Compound & Space group & Theory & Total spin moment [μB/formula unit] \\
\hline
CaLa2Al & Cmcm & r2SCAN & 0.00 \\